Q: What does r2SCAN with HSE06 band edges give for Tb on Ge's site in alpha-quartz GeO2 [P3121] (remark: further charges may be stable)?
A: The number of unpaired electrons outside 4f shells in charge state +3 is 0.00, the number of unpaired electrons outside 4f shells in charge state +2 is 1, the number of unpaired electrons outside 4f shells in charge state 0 is 1 and the number of unpaired electrons outside 4f shells in charge state -1 is 0.00.

Q: What does r2SCAN with HSE06 band edges give for Dy_{Bi} in Ba2 Bi2 O7 [Imma, #74] (site 4d at 0.25 0.25 0.75)?
A: The number of unpaired electrons outside 4f shells in charge state +1 is 1, the number of unpaired electrons outside 4f shells in charge state 0 is 0.00 and the number of unpaired electrons outside 4f shells in charge state -2 is 0.00.